r2SCAN run on Si clathrate IV finished: heat capacity Cv at 50 K = 2.3 J/(mol K), heat capacity Cv at 100 K = 7.6 J/(mol K), heat capacity Cv at 200 K = 16.0 J/(mol K), heat capacity Cv at 298 K = 20.0 J/(mol K), heat capacity Cv at 600 K = 23.5 J/(mol K), heat capacity Cv at 1000 K = 24.4 J/(mol K) [measured: Si (diamond, Fd-3m): heat capacity 20 J/(mol K) (300 K)]
r2SCAN run on orthorhombic Sr10Si10O (space group Immm) finished: energy above hull (E_hull) = 3 meV/atom, cohesive energy Ec = 3.98 eV atom⁻¹, density of states at the Fermi energy = 0.28 per eV per atom, bare Sommerfeld coefficient = 13.9 mJ/(mol K²), mass density = 3.50 g/cm3